RuCaO4F (C2/m)
functional: DFT-HSE06
largest absolute integrated magnetization in any Ru atomic sphere: 0.38 μB
largest absolute integrated magnetization in any O atomic sphere: 0.12 μB

Ba3GeSe4 (P4/mmm)
functional: DFT-HSE06
E_f: -1.65 eV atom⁻¹

zirconium titanium nitride (Zr3TiN2) (Amm2)
functional: DFT-r2SCAN
resistivity ρ at 300 K: 35.7 uOhm cm

lithium cadmium chloride (Li2CdCl4) (Imma)
functional: r2SCAN+SOC
valence-band spin-splitting energy: 0.00 meV
α (VB spin splitting): 0.00 eV Å
conduction-band spin splitting Δ_c: 0.00 meV
spin-splitting parameter α of the conduction band: 0.00 eV Å

potassium thallium copper bromide (KTlCuBr6) (P1)
functional: DFT-HSE06
calculated smallest direct gap: 2.31 eV
calculated SOC-corrected band gap: 2.14 eV

intermetallic Y12Co6Pd (Im-3)
functional: DFT-r2SCAN
interstitial electron count per f.u.: 1.50

PdSe2S2 (P-1)
functional: DFT-r2SCAN
density of states at the Fermi energy: 0.45 per eV per atom

scandium platinum phosphide (ScPtP) (P-62m)
functional: DFT-r2SCAN
absorptive part of the interband relative permittivity at 0.5 eV: 32
absorptive part of the interband relative permittivity at 0.75 eV: 19
absorptive part of the interband relative permittivity at 1 eV: 16
absorptive part of the interband relative permittivity at 1.25 eV: 28
absorptive part of the interband relative permittivity at 1.5 eV: 24
absorptive part of the interband relative permittivity at 2 eV: 17

Ag2CdSnS4 (I-42m), Sn vacancy
functional: r2SCAN+rVV10 with HSE06 band edges
remark: further charges may be stable
E_ZPL (electron capture, initial charge +1): 0.72 eV
d_FC (electron capture, initial charge state +1): 0.94 eV
average phonon energy ⟨ħω⟩ for electron trapping at a defect of charge +1: 16 meV
classical ΔE_b for nonradiative electron capture at charge +1: 0.01 eV

barium indium gallium germanide (BaInGa2Ge) (Imm2)
functional: DFT-r2SCAN
color coordinate L*: 81
a* value: 1
CIE 1976 b* coordinate: -3
C*_ab: 3

Pt2AlSi (P4mm)
functional: DFT-r2SCAN
Drude plasma frequency: 5.50 eV
rms band velocity at the Fermi level: 7.21 ×10⁵ m/s
resistivity–mean free path product (ρλ): 13.5 ×10⁻¹⁶ Ω m²
min. plasma freq.: 5.17 eV
ω_p,max: 5.65 eV
ρ_0λ along the best axis: 12.8 ×10⁻¹⁶ Ω m²

TaCu3TeS3 (R3m)
functional: DFT-r2SCAN
root mean square atomic displacement (Cu, ∥ c, 298 K): 0.115 Å
rms vibrational amplitude of copper in a direction perpendicular to c at 298 K: 0.121 Å
root mean square atomic displacement (Ta, ∥ c, 298 K): 0.076 Å
rms vibrational amplitude of tantalum in a direction perpendicular to c at 298 K: 0.078 Å
root mean square atomic displacement (Te, ∥ c, 298 K): 0.084 Å
rms vibrational amplitude of tellurium in a direction perpendicular to c at 298 K: 0.105 Å